* Ba$_3$Ga$_2$O$_8$Y (space group C2/m): DFT (r2SCAN) E above hull 66 meV atom⁻¹, cohesive energy (E$_{coh}$) 5.49 eV atom⁻¹, theoretical density 5.57 g/cm3
* ordered Cs$_{0.4}$Na$_{0.6}$H (space group C2/m): r2SCAN shifted to the HSE06 gap photon energy at which the direct absorption coefficient reaches 1 μm⁻¹ 4.46 eV, calculated absorption edge offset above E$_g$ 0.31 eV, photon energy at which the direct absorption coefficient reaches 10 μm⁻¹ 4.64 eV, α$_{dir}$(589 nm) 0.00 per μm, limiting efficiency of a 0.5-micrometre-thick solar cell based on the direct absorption spectrum 0.0 %
* 4H-SiC (space group P63mc), Ge on Si's site next to a vacancy of C: hybrid DFT (HSE06) (remark: shallow levels aren't counted) q$_{max}$ (most positive stable charge) 2 e, q$_{min}$ (most negative stable charge) -2 e
* BiKO$_2$ (space group C2/c): DFT (r2SCAN) low-frequency dielectric constant 12.4
* HfPt$_5$Zn$_4$ (space group P4/mmm): DFT (r2SCAN) Hf quadrupolar asymmetry parameter η$_Q$ 0.00
* CuGa$_4$PtSr$_2$ (space group Amm2): DFT (r2SCAN) principal component of the electric field gradient at the copper site -1.76 ×10²¹ V/m², Cu quadrupolar asymmetry parameter η$_Q$ 0.43, absolute value of the nuclear quadrupole coupling constant of copper 9.36 MHz, highest zero-field quadrupole resonance frequency of the Cu nuclei 4.82 MHz
* Cs$_4$IrO$_4$ (space group I4/m): r2SCAN+rVV10 E above hull 9 meV atom⁻¹, cohesive energy (E$_{coh}$) 3.85 eV atom⁻¹, theoretical density 6.10 g/cm3, formation energy with SOC -1.396 eV atom⁻¹
* BiCuS (space group Pnma): DFT (r2SCAN) volume-specific absorption cross-section σ$_{abs}$/V of a small sphere in H₂O (400–700 nm) 12 μm²/μm³, volume-specific absorption cross-section σ$_{abs}$/V of a small sphere in H₂O (700–1350 nm) 3.1 μm²/μm³